DFT results

* ScTi₃N₄ in Cmmm, No. 65: LDA unit cell volume 151.1 Å³, number of atoms in the cell 16
* orthorhombic Sb2Se3 in Pnma: r2SCANh conventional cell volume 587.4 Å³, number of atoms in the cell 20
* EuNi in Cmcm, No. 63: PET-OMat-S (machine-learned potential) unit cell volume (Z = 4) 179.8 Å³
* Sr₂AgO₂Br in R3̄m, No. 166: GGA-PBEsol cell volume V (hexagonal axes) 405.7 Å³, number of atoms in the cell 18
* CuHf₃N₄ in Pm3̄m, No. 221: GGA-PBEsol conventional cell volume 87.68 Å³, number of formula units Z 1
* CrRh₃ in Pm3̄m, No. 221: SevenNet-l3i5 (machine-learned potential) volume of the conventional unit cell (Z = 1) 55.23 Å³
* Li₄Pr₄OsMo₇O₃₂ in P1, No. 1: r2SCANh unit-cell volume 612.0 Å³, number of formula units Z 1, volume per atom 12.75 Å³
* Cs₂AgBiCl₆ double perovskite: GGA-PBEsol unit-cell volume (40 atoms) 1216 Å³